First-principles data

Task: estimate the r²SCAN+U result for Fe10O11F9 (space group P1, no. 1).
Answer: hull distance 38 meV per atom and calculated density 4.60 g/cc

Task: estimate the DFT (r2SCAN) result for Y2PSe (space group R-3m, no. 166).
Answer: ħω_p (intraband, unscreened) 4.58 eV, minimum unscreened plasma energy over polarizations 3.84 eV, energy of the lowest-lying plasmon 1.80 eV, width Δ(ħω) of the transparency band above the plasmon 0.45 eV, solar absorptance of an opaque sample 56 % and light transmittance τ_v of a 10 nm layer 79 %

Task: estimate the DFT (r2SCAN) result for KBa2Nb3O10 (space group P4/mmm, no. 123).
Answer: 2p-projected electron count per O site in the occupied bands 5.0 and DOS-weighted average of E − E_VBM over occupied O 2p states -2.09 eV

Task: estimate the r²SCAN with HSE06 band edges result for a substitutional nickel impurity at the silver site in KAgO (space group I4/mmm, no. 139) (optimal growth conditions for forming the defect).
Answer: defect formation energy of the +1 charge state for E_F at the valence band edge 0.09 eV, defect formation energy of the 0 charge state for E_F at the valence band edge 1.14 eV and defect formation energy of the -1 charge state for E_F at the valence band edge 4.35 eV

Q: What does DFT (r2SCAN) give for La2PdCu3P4 (space group P-4m2, no. 115)?
A: The spectral reflectance R(λ) at 450 nm is 50 %, the spectral reflectance R(λ) at 550 nm is 49 %, the spectral reflectance R(λ) at 633 nm is 47 % and the spectral reflectance R(λ) at 650 nm is 47 %.

Task: estimate the r²SCAN+rVV10 result for CH6O8P2Pu (space group P21/c, no. 14).
Answer: formation enthalpy -1.8 eV atom⁻¹

Task: estimate the DFT (PBEsol) result for CuPN2 (space group I-42d, no. 122) (+1.5% [110] uniaxial strain) (remark: without LO-TO splitting).
Answer: highest optical phonon frequency at Γ 978 cm-1

Task: estimate the DFT (r2SCAN) result for Na deposited on In2AsP(110).
Answer: interfacial energy -0.89 J m-2

Task: estimate the r²SCAN+rVV10 result for NiScAlS4 (space group Pnma, no. 62) (NSP calculation).
Answer: mean atomic volume 19 Å³ per atom

Task: estimate the hybrid DFT (HSE06) result for YNi (space group P63/mmc).
Answer: calculated band gap E_g 0.0 eV

Q: What does r²SCAN+rVV10 give for Ba10Sb4O3 (space group I4/mmm, no. 139)?
A: The 2p-projected electron count per O site in the occupied bands is 5.3 and the mean energy of the filled oxygen 2p states measured from the Fermi level is -4.38 eV.

Task: estimate the r²SCAN+rVV10 result for Ge(100) with a Na4OI2(001) overlayer.
Answer: ideal work of separation 0.341 J m-2, shortest interfacial contact distance 2.97 Å and interface dipole (ID) -0.821 eV

Q: What does r²SCAN+rVV10 shifted to the HSE06 gap give for Li3CuAt4 (space group I-42m, no. 121)?
A: The long-wavelength limit of the optical refractive index n_∞ is 2.01, the ion-clamped dielectric constant is 4.05, the refractive index at a wavelength of 589 nm is 2.09, the birefringence Δn at long wavelengths is 0.001, the 589 nm birefringence is 0.002 and the Abbe value is 17.

Q: What does PBEsol+DMFT give for LaFeCN (space group P4/nmm) (at 15 GPa)?
A: The long-time d-shell moment in the paramagnet (maximum over sites) is 0.228 Bohr magnetons, the maximum short-time (τ = 0) d-shell moment is 1.722 Bohr magnetons and the mass enhancement m*/m is 1.371.

Q: What does HSEsol give for ordered Ge0.625Si0.375 (space group Cm, no. 8)?
A: The mean atomic volume is 21 Å³ per atom.

Task: estimate the DFT (r2SCAN) result for the (010) face of orthorhombic Cu2MnGeSe4 (outermost layer 2 Se, subsurface 2 Cu).
Answer: Se surface-atom displacement along the outward normal, referenced to the slab center 0.07 Å

Task: estimate the DFT (r2SCAN) result for Y2MgRu2 (space group Immm, no. 71).
Answer: MFA critical temperature T_c 190 K, Weiss constant θ 172 K, energy width of the spin-wave spectrum 416 meV and maximum spin wave speed c_max 32 km s⁻¹

Q: What does DFT (r2SCAN) give for 2H-AuAlO2 (space group P63/mmc) (at 300 K)?
A: The phonon frequency below which 50% of the heat is carried is 110 cm-1 and the phonon frequency below which 90% of the heat is carried is 356 cm-1.

Task: estimate the DFT (r2SCAN) result for barium aluminum niobate (space group Fm-3m, no. 225).
Answer: electron density-of-states effective mass 7.5 mₑ, effective DOS N_c (T = 300 K) 5.1e+20 cm⁻³, energy separation between the two lowest conduction bands 0.00 eV, hole eff. mass 2.0 mₑ, hole density-of-states effective mass 6.7 mₑ and valence band effective density of states N_v at room temperature 4.3e+20 cm⁻³

Q: What does DFT (PBEsol) give for BaAl2SiSe6 (space group P1, no. 1) (+1.2% biaxial strain parallel to (010))?
A: The wavenumber of the lowest-lying optical phonon at the Brillouin zone centre (negative if imaginary) is 45.20 cm-1.

Q: What does DFT (r2SCAN) give for Y2Ag3BiS6 (space group C2/m, no. 12)?
A: The elastic stiffness constant C11 is 75.0 GPa, the elastic stiffness constant C12 is 55.1 GPa, the elastic stiffness constant C13 is 67.8 GPa, the elastic stiffness constant C22 is 124 GPa, the elastic stiffness constant C23 is 49.0 GPa and the elastic stiffness constant C33 is 88.1 GPa.

Task: estimate the DFT (r2SCAN) result for the GaN–a-P0.5Ti0.5O1.93N0.21 interface (remark: a learned potential made the glass).
Answer: density ρ of the insulating film 2.525 g/cc and insulator ε_∞ 3.133

Task: estimate the DFT (r2SCAN) result for the (10-17) face of sodium yttrium oxide (space group R-3m, no. 166).
Answer: γ_surf 0.9 J m-2

Task: estimate the hybrid DFT (HSE06) result for Ni3W4S8Br6 (space group P312, no. 149).
Answer: calculated minimum direct band gap 2.16 eV

Task: estimate the Stillinger-Weber (force field) result for Cd4HgSeTe4 (space group I-4, no. 82) (+2.4% uniaxial deformation along [110], cell otherwise fixed).
Answer: wavenumber of the lowest-lying optical phonon at the Brillouin zone centre (negative if imaginary) 65.42 cm-1

Q: What does DFT (r2SCAN) give for SrRh2IrGa4 (space group R-3m, no. 166)?
A: The mean imaginary dielectric constant ε₂ due to interband transitions at wavelengths of 800 to 2500 nm is 25.

Task: estimate the DFT (r2SCAN) result for Bi2O2S (space group C2/c).
Answer: average QTAIM charge of Bi 1.76 e, average QTAIM charge of O -1.25 e and average QTAIM charge of S -1.02 e

Q: What does hybrid DFT (HSE06) give for the (001) face of SrIrO4 (space group C2/c, no. 15) (outermost layer O, subsurface O and SrIr, from the bulk band edges)?
A: The valence band maximum below the vacuum level is 7.4 eV.

Q: What does DFT (r2SCAN) give for Rh7Bi4S4 (space group C2/m)?
A: The imaginary part of the interband dielectric function at 0.5 eV is 61, the imaginary part of the interband dielectric function at 0.75 eV is 39, the imaginary part of the interband dielectric function at 1 eV is 36, the imaginary part of the interband dielectric function at 1.25 eV is 27, the imaginary part of the interband dielectric function at 1.5 eV is 22 and the imaginary part of the interband dielectric function at 2 eV is 20.

Q: What does DFT (r2SCAN) give for Ba4Sn3O10 (space group I4/mmm, no. 139)?
A: The pressure coefficient of the highest-frequency mode is 7.5 cm-1/GPa, the Gruneisen parameter of the highest phonon mode is 1.46, the minimum mode Grüneisen parameter for frequencies at or above 50 cm-1 is 0.3 and the modulus of volume elasticity is 133 GPa.

Task: estimate the r²SCAN with HSE06 band edges result for a substitutional silicon impurity at the aluminum site in strontium aluminate (space group P21, no. 4) (2a site at (0.22, 0.32, 0.71)) (remark: further charges may be stable).
Answer: E(+/−) - E_VBM 5.86 eV

Q: What does r²SCAN+rVV10 give for ordered SiTe0.5Se1.5 (space group Cm, no. 8)?
A: The slope of E_g versus pressure is -272 meV/GPa, the calculated bandgap volume deformation potential α_V is 2.97 eV, the calculated slope of the minimum direct gap vs. ln(V/V_0) is 1.82 eV and the bulk modulus B is 10.9 GPa.